DFT results

At the r2SCAN level, Sr2Nb2O7 (No. 12) shows a mean Bader charge (Sr) of 1.66 e, a mean Bader charge (Nb) of 2.75 e and a mean Bader charge (O) of -1.26 e.
At the r2SCAN level, BaCa2MgSi2O8 (No. 147) shows a mean Bader charge (Ba) of 1.61 e, a mean Bader charge (Ca) of 1.61 e, a mean Bader charge (Mg) of 1.77 e, a mean Bader charge (Si) of 3.29 e and a mean Bader charge (O) of -1.65 e.
At the r²SCAN+rVV10 level, Cu3ReCl2F6 (No. 12) shows a mean Bader charge (Cu) of 0.88 e, a mean Bader charge (Re) of 2.59 e, a mean Bader charge (Cl) of -0.55 e and a mean Bader charge (F) of -0.69 e.
According to r2SCAN, YHfZr2N4 (No. 160) has a mean Bader charge (Y) of 1.80 e, a mean Bader charge (Hf) of 2.16 e, a mean Bader charge (Zr) of 1.99 e and a mean Bader charge (N) of -1.98 e.
At the r2SCAN level, Pt7InGe2Bi2 (No. 139) shows a mean Bader charge (Pt) of -0.57 e, a mean Bader charge (In) of 1.14 e, a mean Bader charge (Ge) of 0.71 e and a mean Bader charge (Bi) of 0.71 e.
According to r2SCAN, SrCa2Ag (No. 99) has a mean Bader charge (Sr) of 1.09 e, a mean Bader charge (Ca) of 0.35 e and a mean Bader charge (Ag) of -1.80 e.
At the r²SCAN+rVV10 level, C15H13N3O2 (No. 7) shows a mean Bader charge (C) of 0.07 e, a mean Bader charge (H) of 0.11 e, a mean Bader charge (O) of -0.54 e and a mean Bader charge (N) of -0.46 e.
At the r²SCAN+U level, Rb3U3Ge2O13 (No. 190) shows a mean Bader charge (Rb) of 0.88 e, a mean Bader charge (U) of 2.91 e, a mean Bader charge (Ge) of 2.49 e and a mean Bader charge (O) of -1.26 e.
At the r²SCAN+U+rVV10 level, C4H20MnN4O18V6 (No. 2) shows a mean Bader charge (N) of -1.16 e, a mean Bader charge (H) of 0.34 e, a mean Bader charge (Mn) of 1.68 e, a mean Bader charge (V) of 2.27 e, a mean Bader charge (C) of 0.30 e and a mean Bader charge (O) of -1.03 e.
According to r²SCAN+rVV10, Ba3BiAs (No. 65) has a mean Bader charge (Ba) of 1.25 e, a mean Bader charge (Bi) of -1.84 e and a mean Bader charge (As) of -1.91 e.
At the r²SCAN+U level, TlTi2F7 (No. 65) shows a mean Bader charge (Tl) of 0.92 e, a mean Bader charge (Ti) of 2.23 e and a mean Bader charge (F) of -0.77 e.
At the r2SCAN level, TlCaRhF6 (No. 74) shows a mean Bader charge (Tl) of 0.90 e, a mean Bader charge (Ca) of 1.68 e, a mean Bader charge (Rh) of 1.69 e and a mean Bader charge (F) of -0.71 e.
At the r2SCAN level, SrPdSn2 (No. 63) shows a mean Bader charge (Sr) of 1.41 e, a mean Bader charge (Pd) of -0.98 e and a mean Bader charge (Sn) of -0.21 e.
At the r2SCAN level, Nb3W13 (No. 38) shows a mean Bader charge (Nb) of 0.72 e and a mean Bader charge (W) of -0.17 e.
At the r2SCAN level, MgScSe2 (No. 166) shows a mean Bader charge (Mg) of 1.69 e, a mean Bader charge (Sc) of 1.58 e and a mean Bader charge (Se) of -1.63 e.
At the r2SCAN level, cubic double perovskite Sr2AlNbO6 shows a mean Bader charge (Sr) of 1.63 e, a mean Bader charge (Al) of 2.60 e, a mean Bader charge (Nb) of 2.84 e and a mean Bader charge (O) of -1.45 e.
At the r²SCAN+U level, LiMnFeF6 (No. 150) shows a mean Bader charge (Li) of 0.92 e, a mean Bader charge (Mn) of 1.70 e, a mean Bader charge (Fe) of 2.13 e and a mean Bader charge (F) of -0.79 e.
At the r2SCAN level, V5Mo6Mn (No. 71) shows a mean Bader charge (V) of 0.66 e, a mean Bader charge (Mo) of -0.50 e and a mean Bader charge (Mn) of -0.26 e.
At the r2SCAN level, Y4NiAl12 (No. 229) shows a mean Bader charge (Y) of 1.34 e, a mean Bader charge (Ni) of -2.75 e and a mean Bader charge (Al) of -0.22 e.
At the r²SCAN+rVV10 level, ZnTe (No. 164) shows a mean Bader charge (Zn) of 0.58 e and a mean Bader charge (Te) of -0.58 e.
At the r2SCAN level, SiO2 (No. 33) shows a mean Bader charge (Si) of 3.37 e and a mean Bader charge (O) of -1.68 e.
At the r2SCAN level, SrCuGa4 (No. 63) shows a mean Bader charge (Sr) of 1.30 e, a mean Bader charge (Cu) of -0.50 e and a mean Bader charge (Ga) of -0.20 e.
At the r2SCAN level, ZrPtSn (No. 186) shows a mean Bader charge (Zr) of 1.66 e, a mean Bader charge (Pt) of -1.71 e and a mean Bader charge (Sn) of 0.05 e.
According to r2SCAN, Na3ErV2O8 (P21/c) has a mean Bader charge (Na) of 0.89 e, a mean Bader charge (Er) of 2.26 e, a mean Bader charge (V) of 2.25 e and a mean Bader charge (O) of -1.18 e.